Crystal & Space group & Functional & Remark & Result \\
\hline
cobalt monoxide & No. 119 & CHGNet 0.3.0 (machine-learned potential) & doubtful & unit-cell volume 48.69 Å³; number of atoms in the cell 4; volume per atom 12.17 Å³ \\
alpha-quartz silicon dioxide & - & rev-vdW-DF2 & - & volume of the unit cell 111.2 Å³; number of atoms in the cell 9 \\
CaZn2 & Imma & B3LYP & - & unit cell volume 267.2 Å³; number of atoms in the cell 12 \\
La6LuYO2 & No. 51 & r2SCAN+D3(BJ) & - & cell volume (20 atoms) 544.6 Å³; volume per atom 27.23 Å³ \\
La6C2BiSb & No. 225 & PBEsol & - & unit cell volume 1082 Å³; number of formula units Z 4 \\
ZrMoSi4 & Cmme & r2SCAN & - & unit cell volume 359.5 Å³; number of atoms in the cell 24 \\
WZr2SiO8 & No. 160 & r2SCAN & - & unit cell volume (hexagonal axes) 936.5 Å³; number of atoms in the cell 36 \\
rocksalt barium monoxide & - & HSE06 & - & volume of the conventional unit cell 169.1 Å³; number of atoms in the cell 8 \\
SnAgNa3 & No. 160 & r2SCAN+rVV10 & - & conventional cell volume (hexagonal axes, Z = 3) 352.5 Å³; volume per atom 23.50 Å³ \\
AgBa2B2O6 & No. 12 & SevenNet-l3i5 (machine-learned potential) & - & cell volume V (22 atoms) 330.7 Å³ \\
NbTaCu6S8 & No. 111 & PET-OMAD-S (machine-learned potential) & - & unit cell volume 320.0 Å³; number of formula units Z 1; volume per atom 20.00 Å³ \\
CdBeSe2 & No. 33 & PBEsol & - & unit cell volume 347.1 Å³; number of atoms in the cell 16 \\